r2SCAN+rVV10 gives trigonal HgCdTe$_{2}$ in P3m1 a K/G of 3.30, a speed of sound (longitudinal) of 2.97 km s⁻¹, a speed of sound (transverse waves) of 1.38 km s⁻¹, a mean acoustic wave velocity of 1.55 km s⁻¹, a Debye temp. of 142 K and a minimum lattice thermal conductivity κ$_{min}$ of 0.30 W m-1 K-1.
r2SCAN+rVV10 gives monoclinic BaLa$_{2}$Ge$_{2}$S$_{8}$ in Cc a K/G of 2.90, a speed of sound (longitudinal) of 3.89 km s⁻¹, a speed of sound (transverse waves) of 1.89 km s⁻¹, a mean acoustic wave velocity of 2.12 km s⁻¹, a Debye temp. of 214 K and a minimum lattice thermal conductivity κ$_{min}$ of 0.49 W m-1 K-1.
r2SCAN predicts that monoclinic CsSr(N$_{3}$)$_{3}$ in C2/c has a K/G of 1.75, a speed of sound (longitudinal) of 3.95 km s⁻¹, a speed of sound (transverse waves) of 2.25 km s⁻¹, a mean acoustic wave velocity of 2.50 km s⁻¹, a Debye temp. of 291 K and a minimum lattice thermal conductivity κ$_{min}$ of 0.72 W m-1 K-1.
r2SCAN gives sigma-Nb$_{2}$Al (remark: metallic, and in good metals electrons carry most of the heat) a K/G of 1.87, a speed of sound (longitudinal) of 6.44 km s⁻¹, a speed of sound (transverse waves) of 3.60 km s⁻¹, a mean acoustic wave velocity of 4.01 km s⁻¹, a Debye temp. of 463 K and a minimum lattice thermal conductivity κ$_{min}$ of 1.1 W m-1 K-1.